Q: What does optB88-vdW give for orthorhombic copper metagermanate (remark: not the ground state)?
A: The calculated highest occupied to lowest unoccupied eigenvalue gap is 0.000 eV.

Q: What does rVV10 give for a neutral Sn vacancy in MgSn2O3 (Pmmn) (24-atom cell) (remark: doubtful)?
A: The calculated highest occupied to lowest unoccupied eigenvalue gap is 0.000 eV.

Q: What does DD-r2SCANH give for a P substitutional on Se (PSe) (site 2 of 3) in Ba6SSe5 (C2/m, #12) (1 in 15)?
A: The calculated highest occupied to lowest unoccupied eigenvalue gap is 2.021 eV, the M_tot per cell is 1 μB and the highest spin moment of any atom is 0.719 μB.

Task: estimate the HSE06+D3(BJ) result for a P substitutional on O (PO) in molybdenum oxide tetrachloride (I4, #79) (1 in 4) (remark: doubtful: the cell's symmetry or starting geometry may have kept it from a lower structure).
Answer: calculated highest occupied to lowest unoccupied eigenvalue gap 0.717 eV

Task: estimate the HSEsol result for Ta substituting for Lu in scheelite-type LuVO4 (I41/a) (1 in 4).
Answer: calculated highest occupied to lowest unoccupied eigenvalue gap 1.907 eV, M_tot per cell 2 μB and highest spin moment of any atom 0.718 μB